First-principles data

barium tetrafluorostannate (P4/nmm); PBE+D3(BJ); cell volume: 210.8 Å³; number of atoms in the cell: 12; volume per atom: 17.56 Å³
KClF₆ (R3̄); r²SCAN; unit-cell volume (hexagonal axes): 331.0 Å³; number of formula units Z: 3
WTe2Cl6 (P-1); r2SCAN+U+rVV10; unit cell volume: 499.3 Å³; number of atoms in the cell: 18; volume per atom: 27.74 Å³
In₄CN₂O (I4̄2m); r²SCAN; cell volume: 256.1 Å³; number of formula units Z: 2
PdAg₁₇F₉ (P3m1); r²SCAN; unit cell volume: 397.4 Å³; number of formula units Z: 1
AgCa (Cmcm); MACE-MPA-0 (machine-learned potential); cell volume V (8 atoms): 219.0 Å³; volume per atom: 27.38 Å³
chromium nitride (P6₃/mmc); SevenNet-0 (machine-learned potential); volume of the unit cell: 65.00 Å³; number of formula units Z: 4
NbV₂TiSi₄ (Pmm2); GGA-PBEsol; cell volume: 112.6 Å³; number of formula units Z: 1; volume per atom: 14.08 Å³
LaCa₁₀Li (P4/mmm); r²SCAN; unit-cell volume: 492.4 Å³; number of formula units Z: 1; volume per atom: 41.03 Å³
Al₅Cu₆Ta (Cmmm); GGA-PBEsol; unit cell volume (24 atoms): 319.6 Å³
GaIn₅N₆ (P31m); HSE12+SOC; unit cell volume: 174.9 Å³; number of formula units Z: 1
Ga2NAs (P-4m2); r²SCAN; volume of the conventional unit cell: 130.4 Å³; number of formula units Z: 2; volume per atom: 16.30 Å³
Ni₄N₃ (I4/mmm); SevenNet-l3i5 (machine-learned potential); unit cell volume (Z = 2): 125.4 Å³
rutile-type vanadium(II) fluoride; r²SCAN; unit cell volume: 74.28 Å³; number of formula units Z: 2
Cu3AgBr4 (P-43m); LDA; conventional cell volume: 182.7 Å³; number of formula units Z: 1
Nb₃Ta₄ (R3̄m); PET-OMAD-S (machine-learned potential); volume of the unit cell (hexagonal axes): 370.0 Å³; number of formula units Z: 3; volume per atom: 17.62 Å³
Ni₈CoFe₂ (C2/m); GGA-PBEsol; volume of the unit cell: 231.1 Å³; number of atoms in the cell: 22
La2CoMoO6 (P21/c); r2SCAN+U; conventional cell volume: 257.2 Å³; number of formula units Z: 2; volume per atom: 12.86 Å³
Ta₆Na₂C₇ (R3̄m); r²SCAN; conventional cell volume (hexagonal axes, 45 atoms): 579.1 Å³; volume per atom: 12.87 Å³
LiRh₇ (Fm3̄m); GGA-PBEsol; cell volume (32 atoms): 423.5 Å³
SnSc₄SbTe₂ (P2/m); r²SCAN; unit-cell volume: 205.2 Å³; number of formula units Z: 1
Ti₂SrSnO₆ (Fm3̄m); MACE-MPA-0+D3(BJ) (machine-learned potential); unit cell volume (Z = 4): 482.4 Å³; volume per atom: 12.06 Å³
germanium disulfide (P4₂/nmc); GGA-PBE; unit cell volume (Z = 2): 160.5 Å³
SiGa (I4̄m2); GGA-PBEsol; unit cell volume (4 atoms): 66.12 Å³; volume per atom: 16.53 Å³